Compound	Space group	Case	Theory	Result
LiYbGaF$_6$	P-31c	-	r2SCAN	Ga 4p electron count per atom (filled states) 0.6; occupied Ga 4p band center relative to the Fermi level -10.18 eV; F 2p electron count per atom (filled states) 5.5; occupied F 2p band center relative to the Fermi level -8.68 eV
RaGa$_2$H$_6$	R3m	-	r²SCAN+D3(BJ)	heat of formation -0.15 eV atom⁻¹
NaMgIrH$_6$	P-43m	-	r2SCAN	heat of formation -0.47 eV atom⁻¹
Pt3Ag2	R-3m	neutral Pt vacancy (next to 6 Ag and 6 Pt), 35-atom cell	optB88-vdW	average DOS within approximately ±0.4 eV of the Fermi level 0.836 states/eV per atom
MgTa$_2$N$_4$	Cmcm	-	HSE06 + spin-orbit coupling	intrinsic Seebeck coefficient at 900 K -82 uV/K
ordered Rb$_{0.5}$K$_{0.5}$HSO$_3$	P1	-	HSE06	volume per atom 15.0 Å^3/atom
TmScRh$_2$Te$_2$	P2$_1$/m	-	r²SCAN+rVV10	heat of formation -1.02 eV atom⁻¹
In$_4$Ta$_2$O$_{11}$	P-1	-	r2SCAN	density 7.754 g/cc; average nearest-neighbour interatomic distance 2.019 Å; unit-cell edge length a 6.160 Å; lattice constant b 7.419 Å; c-axis lattice parameter 9.449 Å; average In-site bond length (first coordination sphere) 2.268 Å